Calculated properties

HSE03 gives MoCoRhCu [I-4m2, #119] a calculated bandgap of 0.00 eV.
r²SCAN+rVV10 with HSE06 band edges predicts that fluorine on the selenium site in TlDySe2 [R-3m, #166] (remark: 4f levels left out) has a donor level (+/0) above E_v of 1.26 eV, a donor level (+/0) below E_c of 0.44 eV, an acceptor level (0/-) above E_v of 1.54 eV and an acceptor level (0/-) below E_c of 0.16 eV.
r²SCAN predicts that Ba4YbRu3O12 [Cm, #8] has a volume of 14.4 Å3/atom.
r²SCAN shifted to the HSE06 gap predicts that CaAl2GeO6 [R-3, #148] has a threshold energy for direct absorption of 1 per micrometer of 6.72 eV, a calculated E_onset − E_g of 0.11 eV, a threshold energy for direct absorption of 10 per micrometer of 7.15 eV, a direct contribution to the absorption coefficient at 589 nm of 0.00 per μm and a photovoltaic efficiency limit of a 0.5 μm film from direct optical transitions of 0.0 %.
r²SCAN with HSE06 band edges predicts that F on O's site in Sr2AlNbO6 [Fm-3m] (remark: further charges may be stable) has an emission linewidth at 300 K for hole capture by the 0 charge state of 0.69 eV.
r²SCAN+rVV10 predicts that a (10-11)-oriented Pt4Ge3Sb2Te3 surface [R3, #146] has a γ_surf of 1.03 J/m².
HSE gives LuSe2 [Pmmn, #59] (uniaxially strained by -1.5% along [100]) a calculated bandgap of 0.00 eV.
r²SCAN+rVV10 with HSE06 band edges gives orthorhombic Rb2S5(001) on a trigonal BaMg2Bi2(10-11) substrate a ΔE_v (Rb2S5 relative to BaMg2Bi2) of -2.47 eV and a ΔE_c (Rb2S5 relative to BaMg2Bi2) of -0.283 eV.